DFT results

When Sr2H2O in P-3m1, #164 is calculated with a calculation of effective masses (r²SCAN on HSE06's structure, without spin-orbit coupling), the distance from the electrons' edge to the other spin's is 0.00 eV, the electrons' distance to the next band at their edge is 3.19 eV, the holes' least distance to the next band, among the states near their edge is 1.41 eV, the hole mass in the lightest direction is 0.68 mₑ, the hole mass in the heaviest direction is 0.80 mₑ and the distance from the holes' edge to the other spin's is 0.00 eV.